Calculated properties

Compound & Space group & Functional & Remark & Result \\
\hline
In3GaO6 & #148 & HSE06 & - & cell volume (hexagonal axes, 60 atoms) 729.0 Å³ \\
InAl2P3 & #156 & PBEsol+D3(BJ) & - & conventional cell volume 128.9 Å³; number of formula units Z 1; volume per atom 21.48 Å³ \\
GdZn3O4 & #11 & r²SCAN & - & conventional cell volume 1061 Å³; number of formula units Z 10 \\
Y2Zn4Al3Ga & #21 & r2SCAN+rVV10 & - & volume of the conventional unit cell (20 atoms) 357.7 Å³ \\
α-BiB3O6 & - & PET-MAD-S 1.6 (machine-learned potential) & doubtful: it relaxed to a cell whose proportions differ from the given one's by over 8% & cell volume 226.9 Å³; number of formula units Z 2 \\
V11Mo & #71 & HSE06 & doubtful: it relaxed to a cell whose proportions differ from the given one's by over 8% & unit cell volume (Z = 2) 318.3 Å³ \\
hcp Nb & - & PBEsol & - & volume of the conventional unit cell 35.91 Å³; number of atoms in the cell 2 \\
NiPd6In & #123 & r²SCAN & - & volume of the conventional unit cell (Z = 1) 120.3 Å³ \\